1. palmierite-type barium phosphate, S_{O}, crystallographic site 6c, frac. coords. [0, 0, 0.33]: hybrid DFT (HSE06) (2+/0) thermodynamic transition level above the valence band edge 1.49 eV, (2+/0) thermodynamic transition level below the conduction band edge 5.51 eV, (0/2-) thermodynamic transition level above the valence band edge 6.12 eV, (0/2-) thermodynamic transition level below the conduction band edge 0.88 eV
2. MnAs2O6 [P-31m]: r2SCAN+U formation enthalpy -1.6 eV atom⁻¹
3. Rb3Ho(AsO4)2 [P-3m1]: r2SCAN shifted to the HSE06 gap (remark: 4f levels left out) threshold energy for direct absorption of 1 per micrometer 6.65 eV, calculated absorption onset relative to the band gap 0.92 eV, threshold energy for direct absorption of 10 per micrometer 6.97 eV, direct contribution to the absorption coefficient at 589 nm 0.00 per μm, theoretical maximum power conversion efficiency of a 0.5 μm thick solar cell from direct absorption 0.0 %
4. Ti2CuGe2 [C2/m]: DFT (r2SCAN) titanium 3d occupation number per atom 3.0, E_F-referenced center of mass of the occupied Ti 3d partial DOS -1.70 eV, copper 3d occupation number per atom 9.7, E_F-referenced center of mass of the occupied Cu 3d partial DOS -4.05 eV, germanium 4s occupation number per atom 1.4, E_F-referenced center of mass of the occupied Ge 4s partial DOS -9.52 eV